[r²SCAN+U] MnZnMg6O8 in No. 123: elastic stiffness constant C11 = 286 GPa, elastic stiffness constant C12 = 107 GPa, elastic stiffness constant C13 = 108 GPa, elastic stiffness constant C33 = 290 GPa, elastic stiffness constant C44 = 134 GPa, elastic stiffness constant C66 = 133 GPa
[r²SCAN] 6H-perovskite Ru2ErBa3O9: elastic stiffness constant C11 = 222 GPa, elastic stiffness constant C12 = 81.4 GPa, elastic stiffness constant C13 = 91.1 GPa, elastic stiffness constant C33 = 239 GPa, elastic stiffness constant C44 = 47.9 GPa
[r²SCAN+rVV10] C4H6ClLiO6 in No. 2: elastic stiffness constant C45 = 3.7 GPa, elastic stiffness constant C46 = 0.4 GPa, elastic stiffness constant C56 = 0.3 GPa
[r²SCAN] Au4NiMg3 in No. 123: elastic stiffness constant C11 = 118 GPa, elastic stiffness constant C12 = 105 GPa, elastic stiffness constant C13 = 99.0 GPa, elastic stiffness constant C33 = 121 GPa, elastic stiffness constant C44 = 63.7 GPa, elastic stiffness constant C66 = 64.5 GPa
[r²SCAN] AuCu3S2 in No. 1: elastic stiffness constant C44 = 37.7 GPa, elastic stiffness constant C55 = 23.3 GPa, elastic stiffness constant C66 = 19.4 GPa, elastic stiffness constant C14 = 4.1 GPa, elastic stiffness constant C15 = 2.6 GPa, elastic stiffness constant C16 = -5.2 GPa
[r²SCAN] Lu2SrO4 in No. 63: elastic stiffness constant C11 = 297 GPa, elastic stiffness constant C12 = 70.1 GPa, elastic stiffness constant C13 = 61.6 GPa, elastic stiffness constant C22 = 242 GPa, elastic stiffness constant C23 = 113 GPa, elastic stiffness constant C33 = 226 GPa
[r²SCAN+rVV10] Y4BiTe2Se in P2/m: elastic stiffness constant C44 = 57.2 GPa, elastic stiffness constant C55 = 55.6 GPa, elastic stiffness constant C66 = 38.7 GPa, elastic stiffness constant C15 = -22.4 GPa, elastic stiffness constant C25 = 24.7 GPa, elastic stiffness constant C35 = 0.9 GPa
[r²SCAN] BiZn2Ca5 in No. 140: elastic stiffness constant C11 = 49.9 GPa, elastic stiffness constant C12 = 19.8 GPa, elastic stiffness constant C13 = 27.3 GPa, elastic stiffness constant C33 = 35.3 GPa, elastic stiffness constant C44 = 24.8 GPa, elastic stiffness constant C66 = 14.5 GPa